rhombohedral Cs₂O (R-3m, No. 166) was studied in vdW-DF2 (remark: doubtful: it relaxed to a cell whose proportions differ from the given one's by over 8%), where its volume of the conventional unit cell (hexagonal axes) equals 322.8 Å³ and its number of formula units Z equals 3.
Within r2SCAN meta-GGA, Hf2VAl3 (R-3m) is found to have a unit cell volume (hexagonal axes, Z = 3) of 311.4 Å³.
tetragonal KLiTe (P4/nmm, No. 129) was studied in PET-OMat-S (machine-learned potential), where its volume of the conventional unit cell equals 182.6 Å³, its number of formula units Z equals 2 and its volume per atom equals 30.43 Å³.
Within PET-OMat-S (machine-learned potential), rhombohedral perovskite LaCoO₃ is found to have a unit cell volume (hexagonal axes, 30 atoms) of 345.7 Å³.
tetragonal CaPoF₆ (P4₂/m, No. 84) was studied in HSE06 hybrid DFT, where its unit cell volume equals 228.6 Å³ and its number of atoms in the cell equals 16.
Within r2SCAN meta-GGA, rhombohedral ScNaS₂ (R-3m, No. 166) is found to have a unit-cell volume (hexagonal axes) of 240.7 Å³ and a number of atoms in the cell of 12.
Within rev-vdW-DF2, HfSe3 (P21/m) is found to have a volume of the unit cell of 187.4 Å³ and a number of atoms in the cell of 8.
Within r2SCAN0, rhombohedral Sr₃Al₂O₆ (R32, No. 155) is found to have a volume of the unit cell (hexagonal axes) of 1508 Å³ and a number of atoms in the cell of 99.
TiAl5 (P-3m1) was studied in DFT (PBEsol), where its unit cell volume (12 atoms) equals 195.0 Å³.
triclinic ZnCdSn₂P₃As (P1, No. 1) was studied in DFT (PBEsol), where its unit cell volume equals 194.3 Å³, its number of formula units Z equals 1 and its volume per atom equals 24.29 Å³.
1T-WSe₂ was studied in r2SCAN+D3(BJ), where its unit cell volume equals 61.66 Å³ and its number of atoms in the cell equals 3.
monoclinic HfPtS₃Se (Cm, No. 8) was studied in HSE06+D3(BJ), where its volume of the conventional unit cell equals 241.5 Å³ and its number of formula units Z equals 2.